First-principles data

triclinic C8H26Al2N4 in P-1 / r2SCAN+rVV10 / cell volume V: 325.7 Å³ / number of formula units Z: 1 / volume per atom: 8.142 Å³
monoclinic C7H16NPSi in P21/m / r2SCAN+rVV10 / volume of the unit cell: 509.1 Å³ / number of formula units Z: 2
monoclinic Pt3Au2 in C2/m / PET-OMAD-S (machine-learned potential) / cell volume V (Z = 2): 157.3 Å³ / volume per atom: 15.73 Å³
Co2Ni3Al3 in Amm2 / SevenNet-0 (machine-learned potential) (remark: doubtful: it relaxed to a cell whose proportions differ from the given one's by over 8%) / unit cell volume: 186.8 Å³ / number of atoms in the cell: 16
hexagonal SiGe in P63mc / GFN1-xTB (tight binding) / volume of the unit cell (8 atoms): 185.1 Å³
trigonal CsLaHgCl6 in P-31c / r2SCAN+rVV10 / volume of the unit cell (Z = 2): 651.6 Å³
tetragonal RuSe2 in P42/mnm / OFR2 / volume of the unit cell (6 atoms): 120.1 Å³
monoclinic Sc4AlGaN6 in C2/m / r2SCAN / unit cell volume (Z = 2): 252.5 Å³
tetragonal BaSm2PtO5 in P4/mbm / r2SCAN / volume of the unit cell (Z = 2): 264.8 Å³
orthorhombic NbV2Si in Ama2 / HSE06 / volume of the conventional unit cell: 222.8 Å³ / number of formula units Z: 4 / volume per atom: 13.92 Å³
tetragonal Li4Hg3Sb in I4/mmm / r2SCAN+rVV10 / cell volume V (Z = 2): 300.2 Å³
triclinic LaBiCu2S4 in P-1 / PBE / unit cell volume: 330.4 Å³ / number of formula units Z: 2
monoclinic Ca2RhGeSn in C2/m / r2SCAN / cell volume V (20 atoms): 469.9 Å³
K2LiBi in Cmcm / WC / volume of the conventional unit cell: 586.8 Å³ / number of formula units Z: 4 / volume per atom: 36.68 Å³
monoclinic TaNbSi4P8 in Pm / r2SCAN+D4 / unit cell volume (14 atoms): 269.9 Å³
monoclinic KNiSi2O6 in C2/c / PBE+U / unit cell volume: 479.6 Å³ / number of atoms in the cell: 40 / volume per atom: 11.99 Å³
monoclinic MnCoNiAu6 in Cm / PBEsol / unit cell volume: 274.9 Å³ / number of formula units Z: 2
tetragonal Sr2SeS in P4/mmm / LDA / unit cell volume: 109.6 Å³ / number of formula units Z: 1
Y2Pt2Ga3 in C2/m / r2SCAN / cell volume V: 265.2 Å³ / number of atoms in the cell: 14
trigonal Ga4NAs3 in P3m1 / GFN1-xTB (tight binding) / conventional cell volume: 169.3 Å³ / number of formula units Z: 1 / volume per atom: 21.16 Å³
tetragonal YLuBi2 in P4/mmm / LDA / cell volume: 114.7 Å³ / number of formula units Z: 1
trigonal La2Rh in P-3m1 / SCAN / volume of the unit cell (3 atoms): 103.8 Å³
rock-salt PbSe in Fm-3m / PET-OMat-S (machine-learned potential) / unit cell volume: 240.3 Å³ / number of atoms in the cell: 8
BaMg2F7 in Cmmm / r2SCAN / cell volume (Z = 2): 259.8 Å³ / volume per atom: 12.99 Å³
rhombohedral InGeTe3 in R-3 / rev-vdW-DF2 / unit cell volume (hexagonal axes, Z = 6): 955.8 Å³ / volume per atom: 31.86 Å³
rhombohedral KPt2S3 in R-3m / r2SCAN+rVV10 / volume of the unit cell (hexagonal axes, Z = 6): 810.4 Å³
tetragonal PtAu4 in I4/m / MACE-MPA-0 (machine-learned potential) / cell volume: 174.7 Å³ / number of atoms in the cell: 10 / volume per atom: 17.47 Å³
triclinic Cu2Mn3F10 in P-1 / r2SCAN+U / cell volume: 183.5 Å³ / number of formula units Z: 1
Sb3Ga3N4As2 in P3m1 / LDA / conventional cell volume (Z = 1): 218.9 Å³
tetragonal NiO in P42/mmc / MACE-MPA-0 (machine-learned potential) / conventional cell volume (Z = 2): 44.02 Å³
Ir in Im-3m / CHGNet 0.3.0 (machine-learned potential) / conventional cell volume: 30.22 Å³ / number of atoms in the cell: 2
tetragonal ZrTa in P4/nmm / EAM (force field) / volume of the conventional unit cell: 80.85 Å³ / number of atoms in the cell: 4 / volume per atom: 20.21 Å³